| crystal | symmetry | method | remark | result |
|---|---|---|---|---|
| PtMo3B4 | Pmmm | DFT-PBEsol | - | unit-cell volume 82.07 Å³; number of formula units Z 1 |
| ZrNiCuZn | F-43m | DFT (r2SCAN) | - | unit-cell volume 228.2 Å³; number of atoms in the cell 16 |
| orthorhombic Sr2Si | Pnma | DFT-PBE | - | unit-cell volume 401.6 Å³; number of atoms in the cell 12 |
| NaFeSnO4 | Pnma | r²SCAN+U | - | unit-cell volume 317.0 Å³; number of formula units Z 4 |
| YbP5 | P21/m | DFT (r2SCAN) | - | unit-cell volume (Z = 2) 241.6 Å³; volume per atom 20.13 Å³ |
| GaRhSr6 | Amm2 | DFT (r2SCAN) | - | unit-cell volume (Z = 2) 685.8 Å³ |
| NbAlPb2O6 | P4/mmm | SevenNet-l3i5 (machine-learned potential) | - | unit-cell volume 126.9 Å³; number of atoms in the cell 10 |
| GaTi6C3 | P21/m | DFT (r2SCAN) | - | unit-cell volume 262.8 Å³; number of atoms in the cell 20; volume per atom 13.14 Å³ |
| Li3AgTe2 | Pn-3m | DFT (r2SCAN) | - | unit-cell volume (Z = 2) 283.7 Å³; volume per atom 23.64 Å³ |
| In2FeO4 | I41/amd | r²SCAN+U | - | unit-cell volume (28 atoms) 363.7 Å³; volume per atom 12.99 Å³ |
| W2FeMnO8 | P2/c | r²SCAN+U | - | unit-cell volume 274.3 Å³; number of atoms in the cell 24 |
| Be4Te3O | P-43m | MACE-MPA-0 (machine-learned potential) | - | unit-cell volume 140.3 Å³; number of atoms in the cell 8 |
| Hf2Zr2TiS10 | R3m | DFT-PBEsol | - | unit-cell volume (hexagonal axes) 802.0 Å³; number of atoms in the cell 45; volume per atom 17.82 Å³ |
| C14H20MnN2O10 | P-1 | r²SCAN+D3(BJ) | - | unit-cell volume 413.9 Å³; number of atoms in the cell 47 |
| AlGaSe3 | C2/m | rev-vdW-DF2 | - | unit-cell volume (20 atoms) 494.2 Å³ |
| SnCaAg2Se4 | I-42m | DFT-PBEsol | - | unit-cell volume 454.1 Å³; number of formula units Z 2; volume per atom 28.38 Å³ |
| Pb2FeMoO6 | I4/m | DFT-PBEsol | - | unit-cell volume (Z = 2) 247.2 Å³ |
| Sr2BaBr5Cl | P3m1 | DFT (r2SCAN) | - | unit-cell volume 310.5 Å³; number of formula units Z 1 |
| BiAlB2S6 | P1 | r²SCAN+rVV10 | - | unit-cell volume 239.0 Å³; number of atoms in the cell 10; volume per atom 23.90 Å³ |
| PdSrSb | Pnma | r²SCAN+rVV10 | - | unit-cell volume (Z = 4) 294.6 Å³ |
| ZnCuMnP2 | Pmmn | r²SCAN+rVV10 | - | unit-cell volume 163.5 Å³; number of atoms in the cell 10 |
| IrPrCl | P-3m1 | r²SCAN+rVV10 | - | unit-cell volume 157.6 Å³; number of atoms in the cell 6; volume per atom 26.27 Å³ |
| SO2 | Aea2 | r²SCAN+D3(BJ) | doubtful | unit-cell volume (Z = 4) 208.5 Å³ |
| AlCuNiTi | P4mm | DFT-PBEsol | - | unit-cell volume (Z = 1) 51.56 Å³ |
| HfSiO4 | I41md | MACE-MPA-0 (machine-learned potential) | - | unit-cell volume 247.2 Å³; number of formula units Z 4; volume per atom 10.30 Å³ |
| Ca2BeI4Br2 | Cm | r²SCAN+rVV10 | - | unit-cell volume 630.5 Å³; number of atoms in the cell 18; volume per atom 35.03 Å³ |
| C8H6O2 | P21/c | r²SCAN+rVV10 | - | unit-cell volume 595.8 Å³; number of formula units Z 4; volume per atom 9.310 Å³ |
| W2NbCN2 | P-6m2 | PET-OMAD-S (machine-learned potential) | - | unit-cell volume 62.11 Å³; number of formula units Z 1; volume per atom 10.35 Å³ |
| Fe2BiLaO6 | R32 | AM05+U | - | unit-cell volume (hexagonal axes, Z = 3) 355.4 Å³ |
| GaMnInF6 | P312 | PBEsol0 | - | unit-cell volume 147.1 Å³; number of formula units Z 1 |
| NbBiAs2I2 | Imm2 | DFT-PBEsol | - | unit-cell volume (Z = 4) 749.5 Å³; volume per atom 31.23 Å³ |
| RePtS4 | C2/m | rev-vdW-DF2 | - | unit-cell volume (Z = 2) 217.1 Å³; volume per atom 18.09 Å³ |